Calculated properties

MS2 run on TiMo [Pm-3m] finished: cell volume = 31.24 Å³, number of atoms in the cell = 2
DFT (PBE) run on LiNbO3-type LiOsO3 [R3c] finished: unit cell volume (hexagonal axes, Z = 6) = 298.4 Å³, volume per atom = 9.948 Å³
PET-MAD-S 1.6 (machine-learned potential) run on Na2InGaS4 [I-42m] finished: unit cell volume = 396.4 Å³, number of atoms in the cell = 16, volume per atom = 24.78 Å³
DFT (PBEsol) run on perovskite CaMoO3 finished: unit cell volume = 231.6 Å³, number of atoms in the cell = 20
vdW-DF-C09 run on In2GaSb2As [P3m1] finished: unit cell volume (Z = 1) = 186.9 Å³
DFT (PBEsol) run on Sr8RuPt3 [Pm-3m] finished: volume of the unit cell (Z = 1) = 379.8 Å³
SOGGA run on Co4ZrNbGe4 [Cmmm] finished: conventional cell volume (Z = 2) = 274.6 Å³, volume per atom = 13.73 Å³
r2SCAN meta-GGA run on K3EuV2O8 [P2_1/m] finished: conventional cell volume = 437.9 Å³, number of atoms in the cell = 28, volume per atom = 15.64 Å³
DFT (PBEsol) run on stannite Cu2HgGeS4 [I-42m] finished: cell volume V = 312.1 Å³, number of atoms in the cell = 16
HSE06+D3 run on Rb2LiAlAs2 [P-4m2] finished: unit cell volume = 143.5 Å³, number of formula units Z = 1
r2SCAN meta-GGA run on HfZrSb [I4/mmm] finished: volume of the conventional unit cell (12 atoms) = 267.7 Å³, volume per atom = 22.31 Å³
SevenNet-0+D3(BJ) (machine-learned potential) run on CaTiF5 [C2/c] finished: unit cell volume (28 atoms) = 422.7 Å³
SevenNet-0+D3(BJ) (machine-learned potential) run on Zr3Br2Cl4 [P3m1] finished: unit-cell volume = 206.7 Å³, number of atoms in the cell = 9
r2SCAN meta-GGA run on YAg3P2S8 [C2/c] finished: unit cell volume = 1248 Å³, number of atoms in the cell = 56
rMS-RPBEl run on HfPdAgCd [F-43m] finished: unit-cell volume = 286.6 Å³, number of formula units Z = 4
RPBE run on LaLuO3 [P3m1] finished: unit cell volume (Z = 1) = 76.76 Å³
DFT (PBEsol) run on Ba3RhNbO7 [I4mm] finished: cell volume V = 352.1 Å³, number of atoms in the cell = 24
r2SCAN+rVV10 run on Li13Mg3Pd5Ge5Te3 [R3m] finished: cell volume V (hexagonal axes, Z = 3) = 1453 Å³
r2SCAN meta-GGA run on Zn2Ge [Fm-3m] finished: unit cell volume (Z = 4) = 211.9 Å³, volume per atom = 17.66 Å³
DFT-LDA run on RbAuSeTe2 [C2/c] finished: unit-cell volume (20 atoms) = 621.4 Å³
MACE-MPA-0 (machine-learned potential) run on MgZnSc4Se8 [F-43m] finished: conventional cell volume = 1397 Å³, number of formula units Z = 4
MACE-MPA-0 (machine-learned potential) run on In2Al5As6Bi [R3m] finished: cell volume V (hexagonal axes, Z = 3) = 1087 Å³
PET-OMat-S (machine-learned potential) run on MnPd5 [P-62m] (remark: not the ground state) finished: unit cell volume = 91.15 Å³, number of formula units Z = 1
r2SCAN meta-GGA run on Cu3N [Pm-3m] finished: volume of the unit cell (Z = 1) = 54.35 Å³